Within r2SCAN+rVV10, AgSb2Se3Cl (C2/m) is found to have a conventional cell volume of 744.2 Å³ and a number of atoms in the cell of 28.